Simulation summary

Formula	Space group	Theory	Result
ScZrIr$_{6}$	P4/mmm, #123	DFT (r2SCAN)	nearest neighbours (Ir–Ir) 2.77 Å; nearest neighbours (Sc–Ir) 2.77 Å; nearest neighbours (Zr–Ir) 2.79 Å
Tutton salt Rb$_{2}$Mn(SeO$_{4}$)$_{2}$·6H$_{2}$O	-	r²SCAN+U	nearest neighbours (H–O) 0.98 Å; nearest neighbours (Se–O) 1.64 Å; nearest neighbours (Mn–O) 2.14 Å; nearest neighbours (Rb–O) 2.88 Å